DFT results

We ran r²SCAN on Ca2AuZn4Ga3 (P-4m2) (remark: metallic, and in good metals electrons carry most of the heat) and found that its bulk-to-shear modulus ratio is 2.65, its vl is 3.98 km/s, its transverse wave speed cT is 1.99 km/s, its average sound velocity is 2.24 km/s, its T_Debye is 249 K and its minimum lattice thermal conductivity κ_min is 0.62 W/m·K.

When orthorhombic SrYCuSeS2 (Cmcm) is calculated with r²SCAN, the electron effective mass along the a axis is 0.39 m_0, the electron effective mass along the c axis is 1.1 m_0 and the me*[010] is 1.4 m_0.

When amorphous Sb32Ge25Ga13Se30 is calculated with r2SCAN+rVV10 (remark: a learned potential made the glass; this method failed its lab check; its conductivities tend to be low), the AF thermal conductivity at 100 K is 0.168 W/m·K, the AF thermal conductivity at 150 K is 0.178 W/m·K, the AF thermal conductivity at 200 K is 0.182 W/m·K, the AF thermal conductivity at 250 K is 0.184 W/m·K, the AF thermal conductivity at 400 K is 0.187 W/m·K and the AF thermal conductivity at 500 K is 0.187 W/m·K.

We ran r²SCAN on Ti3W (P21/m) and found that its B0 is 137 GPa.

We ran HSE06 with spin–orbit coupling on holes in the valence band of trigonal La3Ga3Al2SnO14 (P321) and found that its peak τ-scaled power factor σS²/τ at room temperature is 12 ×10¹⁰ W/(m K² s), its peak τ-scaled power factor σS²/τ at 600 K is 14 ×10¹⁰ W/(m K² s) and its peak τ-scaled power factor σS²/τ at 900 K is 14 ×10¹⁰ W/(m K² s).

When tetragonal IrPd2Zn4 (I4/mmm) is calculated with r²SCAN, the real dielectric function ε1(633 nm) is -0.69 and the ε2 at 633 nm is 15.

We ran r²SCAN on rhombohedral Ir3PtB3 (R-3) and found that its imaginary part of the interband dielectric function at 3 eV is 12 and its imaginary part of the interband dielectric function at 5 eV is 10.

We ran r2SCAN+rVV10 on monoclinic C12H8Br2N2O2Ru (Pc) and found that its average Bader charge of N is -1.31 e, its average Bader charge of H is 0.10 e, its average Bader charge of Ru is 1.11 e, its average Bader charge of C is 0.34 e, its average Bader charge of O is -1.20 e and its average Bader charge of Br is -0.50 e.

We ran HSE12s on monoclinic LaPd6Cu6 (C2/m) and found that its density of states N(E) averaged over approximately EF ± 0.4 eV is 0.228 states/eV per atom.

We ran r2SCAN+rVV10 on monoclinic ordered PtSe0.5S1.5 (C2/m) (temperature: 600 K) and found that its phonon frequency at which cumulative κ_lat reaches 50% of the total is 71 cm⁻¹ and its phonon frequency at which cumulative κ_lat reaches 90% of the total is 120 cm⁻¹.

When monoclinic K2CeSi6O15 (C2/c) is calculated with r²SCAN, the bulk-to-shear modulus ratio is 2.34, the vl is 4.84 km/s, the transverse wave speed cT is 2.52 km/s, the average sound velocity is 2.82 km/s, the T_Debye is 348 K and the minimum lattice thermal conductivity κ_min is 0.94 W/m·K.

We ran r²SCAN on ScMgNiPd (F-43m) (remark: metallic, and in good metals electrons carry most of the heat) and found that its κe (Wiedemann–Franz, 300 K) is 70 W/m·K, its bulk-to-shear modulus ratio is 3.09, its vl is 5.05 km/s, its transverse wave speed cT is 2.40 km/s, its average sound velocity is 2.70 km/s, its T_Debye is 320 K and its minimum lattice thermal conductivity κ_min is 0.87 W/m·K.

When tetragonal ZrRhIrSn (I-4m2) is calculated with r²SCAN, the Bader volume averaged over Zr sites is 12.4 Å³, the Bader volume averaged over Rh sites is 17.9 Å³, the Bader volume averaged over Ir sites is 21.2 Å³ and the Bader volume averaged over Sn sites is 16.6 Å³.

We ran r²SCAN on Mg8Rh2Ag (C2/m) and found that its volume per atom is 18.2 Å³ per atom.

We ran r²SCAN on trigonal TiNbPd (P-3m1) and found that its bulk resistivity times mean free path along the axis where the product is largest is 13.7 ×10⁻¹⁶ Ω m².

When tetragonal Mn2Ir3Al2 (I4/mmm) is calculated with r²SCAN, the shear modulus μ is 112 GPa and the Young's modulus is 282 GPa.